- AlDy₂Ni₂(011) (space group Immm), Dy-terminated, with Ni beneath: r2SCAN tensile surface stress averaged over directions 1.6 N/m
- half-Heusler IrSbTi(100) (space group F4̄3m), terminated by a half-occupied layer of Ir, with TiSb beneath: r2SCAN tensile surface stress averaged over directions 1.2 N/m
- Ba2ZrS4 (space group I4/mmm), (001) surface, ending in S over Ba: r2SCAN+rVV10 tensile surface stress averaged over directions 0.6 N/m
- Cu₄ScTi₂(110) (space group I4/mmm), Cu4ScTi2-terminated, with Cu4ScTi2 beneath: r2SCAN tensile surface stress averaged over directions 1.7 N/m
- S₂SiY₃(103) (space group Immm), S2SiY3-terminated, with S2SiY3 beneath: r2SCAN tensile surface stress averaged over directions 1.3 N/m
- KMgP(001) (space group P4/nmm), K-terminated, with P beneath: r2SCAN tensile surface stress averaged over directions 0.5 N/m
- GaPdSm(100) (space group Pnma), Sm-terminated, with Ga beneath: r2SCAN tensile surface stress averaged over directions 0.7 N/m
- Sc₅Se₄Si(001) (space group I4/m), Sc5Se4Si-terminated, with Sc5Se4Si beneath: r2SCAN tensile surface stress averaged over directions 1.7 N/m
- C₃Hf₂Zr(101̄2) (space group P3̄m1), C3Hf2Zr-terminated, with C3Hf2Zr beneath: r2SCAN tensile surface stress averaged over directions 3.1 N/m
- cerium mononitride(100) (space group Fm3̄m), CeN-terminated, with CeN beneath: r2SCAN tensile surface stress averaged over directions 1.2 N/m
- GaIr₂LaSi(112) (space group P4/nmm), Si-terminated, with Ir beneath: r2SCAN tensile surface stress averaged over directions 1.7 N/m
- Bi₂Th(100) (space group P4/nmm), terminated by a half-occupied layer of Bi2Th, with Bi2Th beneath: r2SCAN+rVV10 tensile surface stress averaged over directions 1.0 N/m
- Bi₂O₆Se(110) (space group Ccce), O-terminated, with Bi beneath: r2SCAN tensile surface stress averaged over directions -0.1 N/m
- rubidium perrhenate(001) (space group I4₁/a), terminated by 2 O, with RbRe beneath: r2SCAN tensile surface stress averaged over directions 0.2 N/m
- antifluorite dimagnesium carbide(111), Mg-terminated, with C beneath: r2SCAN tensile surface stress averaged over directions 2.9 N/m
- CRu₂Si₂Y₂(001) (space group C2/m), terminated by a half-occupied layer of C, with Y beneath: r2SCAN tensile surface stress averaged over directions 1.5 N/m